First-principles data

- Zn$_{0.5}$Fe$_{0.5}$V$_2$O$_4$ (space group I4$_1$/a, No. 88), chemically disordered alloy: r²SCAN+U mean Zn–O NN distance 1.97 Å, mean Fe–O NN distance 2.00 Å
- SnV3O8 (space group P1): PBEsol+U (remark: signs depend on the cell's orientation) piezoelectric coefficient e11 0.71 C m⁻², piezoelectric coefficient e12 1.10 C m⁻², piezoelectric coefficient e13 1.09 C m⁻², piezoelectric coefficient e14 -0.11 C m⁻², piezoelectric coefficient e15 -0.87 C m⁻², piezoelectric coefficient e16 0.23 C m⁻²
- As$_2$S$_2$Se, Zn on the As site (site 2 of 2) in a sheet, on 1 of 8 sublattice sites: r²SCAN+rVV10 total magnetization of the cell 1 μB, largest local spin magnetic moment μ$_{spin}$ 0.220 μB
- V$_2$CrLiO$_7$ (space group C2, No. 5): r²SCAN+U onset of opposite-spin states below the top of the valence band 1.22 eV, onset of opposite-spin states above the bottom of the conduction band 0.23 eV
- Al$_2$Co$_2$La$_2$C (space group C2/m, No. 12): r2SCAN incompressibility 68 GPa
- C$_6$H$_{11}$NO$_3$S (space group C2, No. 5): HSE06 computed smallest direct band-gap energy E$_g$,dir 5.64 eV, computed electronic band gap E$_g$ with SOC included 5.62 eV
- Sc$_2$CBi (space group R$\bar{3}$m, No. 166): r2SCAN absorptive part of the interband relative permittivity at 3 eV 11, absorptive part of the interband relative permittivity at 5 eV 8.4
- Ag$_2$Sr$_2$TeSeF$_2$ (space group P4mm, No. 99): r2SCAN ω$_{LO}$,max 352 cm-1
- PuKRb$_2$O$_5$ (space group Immm, No. 71): r²SCAN+U principal component of the electric field gradient at the rubidium site -8.22 ×10²¹ V/m², η of the EFG at Rb 0.01, Rb quadrupolar coupling magnitude 26.5 MHz, highest Rb NQR frequency 13.3 MHz, principal component of the electric field gradient at the potassium site 3.00 ×10²¹ V/m², η of the EFG at K 0.06
- YV2Fe10 (space group Immm): r2SCAN volume per atom 13 Å³ per atom
- SnNi$_5$Si (space group P4/mmm, No. 123): r2SCAN CIELAB lightness L* 81, CIELAB a* 2, yellowness (b*) 8, CIE 1976 a,b chroma 8
- NiRh2Zn3 (space group P4/mmm): HSE06 formation energy -0.5 eV/atom
- UFrSe$_3$ (space group Pm$\bar{3}$m, No. 221): r²SCAN+rVV10 modulus of the U atomic spin moment with SO coupling 1.22 μB
- PdZnTl$_2$F$_6$ (space group P4/mmm, No. 123): r²SCAN shifted to the HSE06 gap optical absorption edge at 1 μm⁻¹ (direct transitions only) 3.66 eV, computed offset of the absorption onset above the band gap 0.07 eV, optical absorption edge at 10 μm⁻¹ (direct transitions only) 3.84 eV, α$_{dir}$(589 nm) 0.00 per μm, theoretical maximum power conversion efficiency of a 0.5 μm thick solar cell from direct absorption 0.7 %
- C24H36N2O4S2 (space group P-1): r²SCAN+rVV10 energy above hull (E$_{hull}$) 152 meV/atom, E$_{coh}$ 4.55 eV/atom, density ρ 1.35 g/cm3
- Pa$_2$SbN$_2$ (space group I4/mmm, No. 139): r2SCAN density of states at the Fermi energy including spin-orbit interaction 0.22 per eV per atom